Calculated properties

| Crystal | Symmetry | Theory | Result |
|---|---|---|---|
| NaCaNi4In4 | P-1 | DFT-r2SCAN | unit cell volume 198.9 Å³; number of atoms in the cell 10 |
| Al1 Os1 Sc2 | P4/mmm, #123 | DFT-r2SCAN | unit cell volume 71.68 Å³; number of formula units Z 1 |